Q: What does DFT-r2SCAN give for rhombohedral praseodymium formate (space group R3m, rhombohedral)?
A: The effective hole mass along the crystallographic c axis is 0.80 mₑ.

Task: estimate the r2SCAN with HSE06's shift result for melt-quenched amorphous Hf22.9Ta6.1Nb2.9O68.2 (remark: a learned potential made the glass).
Answer: calculated E_Tauc 4.788 eV and n at 633 nm 2.122